First-principles data

crystal & symmetry & method & remark & result \\
\hline
CsMnFeO6 & P-31m & GGA-PBEsol & not the ground state; doubtful & cell volume V (Z = 2) 268.1 Å³ \\
MgTaCoAu & P4mm & SCAN+rVV10 & - & cell volume V 60.68 Å³; number of atoms in the cell 4 \\